First-principles data

## ZrTi$_4$Ru [C2/m, no. 12]
r2SCAN results
reflectance at 450 nm: 55 %
reflectance at 550 nm: 57 %
reflectance at 633 nm: 57 %
reflectance at 650 nm: 57 %

## CoNi$_2$Ga [P4/mmm, no. 123], at the lattice parameters of PtNi$_2$Ga
PBEsol+DMFT results
long-time d-shell moment in the paramagnet (maximum over sites): 1.348 Bohr magnetons
largest instantaneous d-shell magnetic moment: 1.744 Bohr magnetons
quasiparticle mass renormalisation: 4.043

## ordered Ge$_{0.5}$Si$_{0.5}$O$_2$ [P3$_1$21, no. 152], F$_\text{O}$ defect, 6c position, (x, y, z) = (0.13, 0.72, 0.79)
r2SCAN with HSE06 band edges results
number of unpaired spins in charge state +1: 0.00
number of unpaired spins in charge state 0: 1
number of unpaired spins in charge state -1: 0.00

## VFeCoAg [Pmmm, no. 47]
PBEsol+DMFT results
long-time d-shell moment in the paramagnet (maximum over sites): 0.988 Bohr magnetons
largest instantaneous d-shell magnetic moment: 2.045 Bohr magnetons
quasiparticle mass renormalisation: 2.148